Calculated properties

formula  symmetry  method  remark  result
AlZr  P4/mmm  PBEsol  doubtful: the cell and its end members may not have kept one structure  mixing enthalpy (reference states: Zr and Al, both in space group Fm$\bar{3}$m) -472.3 meV per atom
Ti$_2$Tl$_2$O$_7$  Fd$\bar{3}$m  r2SCAN+rVV10  -  mean atomic volume 11.7 A^3/atom